According to HSE, cubic Pt$_3$Zr (remark: without LO-TO splitting) has a maximum zone-center phonon frequency (no LO-TO splitting) of 172 cm^-1. At the r²SCAN level, monoclinic NPS$_2$Y$_4$ (P2/m, monoclinic) shows an electron occupation of the 4d subshell per yttrium atom of 1.8, an occupied Y 4d band center relative to the Fermi level of -3.56 eV, an electron occupation of the 3p subshell per phosphorus atom of 3.9, an occupied P 3p band center relative to the Fermi level of -3.42 eV, an electron occupation of the 2p subshell per nitrogen atom of 4.2 and an occupied N 2p band center relative to the Fermi level of -3.63 eV. According to r²SCAN, La4Cu2Au5 (P2/m) has a ΔH$_f$ of -0.69 eV atom⁻¹. At the r²SCAN with HSE06 band edges level, a Be-on-Cu antisite in stannite BeCu$_2$S$_4$Sn (Δμ at the growth limit of lowest defect ΔH$_f$) shows a defect formation energy with E$_F$ halfway between the VBM and CBM of 0.58 eV. At the HSE level, trigonal GaIMnO$_6$ (P$\bar{3}$1c, trigonal) shows a theoretical bandgap energy of 2.91 eV. At the r²SCAN with HSE06 band edges level, Br on the S site in monoclinic FePS (P2$_1$/c, monoclinic) shows a (+1/0) charge transition level above the VBM of 0.78 eV and a (+1/0) charge transition level below the CBM of 0.42 eV. At the r²SCAN level, WMoN (P4/nmm) (on the lattice of VMoN) (remark: without LO-TO splitting) shows a maximum zone-center phonon frequency (no LO-TO splitting) of 597 cm^-1. According to r²SCAN+U, trigonal AsCuO$_6$Te (P$\bar{3}$1c, trigonal) has an interband contribution to ε$_2$ at 0.5 eV of 0.45, an interband contribution to ε$_2$ at 0.75 eV of 0.95, an interband contribution to ε$_2$ at 1 eV of 1.3, an interband contribution to ε$_2$ at 1.25 eV of 1.8, an interband contribution to ε$_2$ at 1.5 eV of 1.6 and an interband contribution to ε$_2$ at 2 eV of 2.1. At the r²SCAN+rVV10 level, hexagonal Cs$_4$Rb$_2$BiAs (cesium rubidium bismuth arsenide) (P$\bar{6}$m2, hexagonal) shows an energy above the hull (EAH) of 20 meV atom⁻¹, an energy of cohesion of 1.77 eV atom⁻¹, a D$_{calc}$ of 4.14 g/cc and an E$_{form}$ (SOC) of -0.475 eV atom⁻¹. At the HSE level, monoclinic Ga$_2$Al$_4$InP$_7$ (gallium aluminum indium phosphide) (Cm, monoclinic) shows a largest normal-mode wavenumber at the simulation cell's Brillouin-zone center of 462.7 cm^-1 and a Ga$_2$Al$_5$P$_7$–Ga$_2$In$_5$P$_7$ mixing energy (Imm2 endmembers as reference) of 4.411 meV atom⁻¹. At the r²SCAN level, Rh4Ir2Pt3 (C2/m) shows an average partial charge on rhodium by Bader partitioning of 0.15 e, an average partial charge on iridium by Bader partitioning of 0.03 e and an average partial charge on platinum by Bader partitioning of -0.21 e. At the r²SCAN level, tetragonal La$_2$MgIr$_3$P$_4$ (lanthanum magnesium iridium phosphide) (P$\bar{4}$m2, tetragonal) shows a Fermi-level DOS projected onto La 5d orbitals (per eV per La atom) of 0.35, a Fermi-level DOS projected onto La 4f orbitals (per eV per La atom) of 0.089, a Fermi-level DOS projected onto Ir 5d orbitals (per eV per Ir atom) of 0.38 and a Fermi-level DOS projected onto P 3p orbitals (per eV per P atom) of 0.21. According to r²SCAN, tetragonal Y-Mg-Pd compound Y$_3$MgPd$_{12}$ (P4/mmm, tetragonal) has an interband contribution to ε$_2$ at 0.5 eV of 32, an interband contribution to ε$_2$ at 0.75 eV of 18, an interband contribution to ε$_2$ at 1 eV of 18, an interband contribution to ε$_2$ at 1.25 eV of 11, an interband contribution to ε$_2$ at 1.5 eV of 11 and an interband contribution to ε$_2$ at 2 eV of 15. According to r²SCAN, orthorhombic AsBF$_{10}$Sr (Pnma, orthorhombic) has an electric field gradient V$_{zz}$ at Sr of 3.28 ×10²¹ V/m², an asymmetry parameter η of the Sr EFG tensor of 0.88, an abs(C$_Q$) for Sr of 24.2 MHz, a max. NQR freq. (Sr) of 3.76 MHz, an electric field gradient V$_{zz}$ at B of -0.051 ×10²¹ V/m² and an asymmetry parameter η of the B EFG tensor of 0.39. At the r²SCAN level, tetragonal Co-Ir-Pt compound CoIrPt (I4mm, tetragonal) shows an average partial charge on cobalt by Bader partitioning of 0.54 e, an average partial charge on iridium by Bader partitioning of -0.21 e and an average partial charge on platinum by Bader partitioning of -0.33 e. According to r²SCAN+rVV10, orthorhombic NaI·H$_2$O (Pmma, orthorhombic) has a ΔH$_f$ of -1.23 eV atom⁻¹. At the r²SCAN, for the best-conducting or the mean polarisation level, hexagonal Lu-Ni-Ga compound Lu$_3$NiGa$_5$ (P$\bar{6}$2m, hexagonal) (remark: above a zero of ε1 at 0.58 eV that is too damped to count) shows an energy of the lowest-lying plasmon mode for the most conducting or the mean polarization of 14.99 eV. According to r²SCAN, Nb3CrAl2B2 (P3m1) has a K$_0$ of 164 GPa. According to r²SCAN+rVV10, triclinic Cu-Ag-Bi compound CuAgBi (P1, triclinic) has a magnetization M of 0.00 μ_B/atom. At the r²SCAN+SOC level, C10H7F3N2O2 (P21) shows a valence-band spin splitting of 0.00 meV and a conduction-band spin splitting Δ$_c$ of 0.00 meV. At the r²SCAN level, the (111) surface of LiZnCo4Mo2N8 (P-42m) shows a surface energy σ of 1.42 J m⁻². At the rVV10 level, a neutral Sb vacancy (site 1 of 5) in BiSb5Se6Te3 (P1) (30-atom cell, from the pure elements) shows a ΔE$_f$ of 1.84 eV. At the r²SCAN with HSE06 band edges level, Tb on the Ca site in orthorhombic CaAl$_4$S$_7$ (calcium aluminum sulfide) (Pmn2$_1$, orthorhombic) (remark: 4f levels left out) shows a (+1/0) charge transition level above the VBM of 3.55 eV, a (+1/0) charge transition level below the CBM of 0.97 eV, a (0/-1) charge transition level above the VBM of 3.94 eV and a (0/-1) charge transition level below the CBM of 0.58 eV. According to GGA-PBEsol, rhombohedral Sr-Mg-Au-Al compound SrMg$_2$Au$_2$Al$_2$ (R$\bar{3}$m, rhombohedral) has a K$_0$ of 58 GPa. According to MACE-MPA-0 (machine-learned potential), cubic Zr-Mn-Zn compound ZrMnZn$_4$ (F$\bar{4}$3m, cubic) has a ΔH$_f$ of -0.10 eV atom⁻¹. At the r²SCAN+rVV10 level, orthorhombic RbLiPuTe$_3$ (rubidium lithium plutonium telluride) (Cmcm, orthorhombic) shows an energy above the hull (EAH) of 49 meV atom⁻¹, an energy of cohesion of 3.50 eV atom⁻¹, a D$_{calc}$ of 5.86 g/cc and an E$_{form}$ (SOC) of -1.227 eV atom⁻¹. At the r²SCAN+rVV10 with HSE06 band edges level, a film of La$_2$SiO$_5$(100) (P2$_1$/c) on GeSe(100) (Pnma) shows a VBO (La$_2$SiO$_5$ relative to GeSe) of -2.74 eV and a CBO (La$_2$SiO$_5$ relative to GeSe) of 2.17 eV. At the r²SCAN level, orthorhombic La-Ag-Al compound La$_2$Ag$_3$Al$_5$ (Ibam, orthorhombic) shows a Fermi-level DOS projected onto La 5d orbitals (per eV per La atom) of 1.00, a Fermi-level DOS projected onto La 4f orbitals (per eV per La atom) of 0.073, a Fermi-level DOS projected onto Ag 4d orbitals (per eV per Ag atom) of 0.074 and a Fermi-level DOS projected onto Al 3p orbitals (per eV per Al atom) of 0.35. At the r²SCAN level, hexagonal Ta-Mn-Al compound Ta$_2$MnAl$_3$ (P6$_3$/mmc, hexagonal) shows a plasma frequency of 2.23 eV, a √⟨v_F²⟩ of 2.52 ×10⁵ m/s, a ρλ of 26.8 ×10⁻¹⁶ Ω m², an ω$_p$,min of 2.04 eV, an ω$_p$,max of 2.57 eV and a ρλ product along the best axis of 20.9 ×10⁻¹⁶ Ω m². At the r²SCAN level, orthorhombic TlPbAlF$_6$ (thallium lead aluminum fluoride) (Imma, orthorhombic) shows a ΔH$_f$ of -3.00 eV atom⁻¹. According to r²SCAN, gamma-tellurium dioxide has a theoretical bandgap energy of 3.49 eV. Experimentally, TeO2 (P41212) has an optical gap of 3.5 eV. According to GGA-PBEsol, rhombohedral Ba-Mg-Pd compound BaMgPd$_2$ (R$\bar{3}$m, rhombohedral) has a K$_0$ of 43 GPa.